Computed values

## monoclinic Ga$_3$AsS$_3$ (Cm)
the study of doping limits (r2SCAN+rVV10, against HSE06's band edges) results
p-type doping limit above the valence-band top: 1.21 eV
n-type doping limit below the conduction-band bottom: 0.64 eV
lower doping limit: 0.64 eV

## tetragonal ordered Cd$_{0.5}$Zn$_{0.5}$SiAs$_2$ (I-42m)
the study of doping limits (r2SCAN, against HSE06's band edges) results
p-type doping limit above the valence-band top: -0.30 eV
n-type doping limit below the conduction-band bottom: -0.10 eV

## Mg2ZnAs2 (Ibca)
the study of doping limits (r2SCAN+rVV10, against HSE06's band edges) results
p-type doping limit above the valence-band top: 0.29 eV
n-type doping limit below the conduction-band bottom: 0.22 eV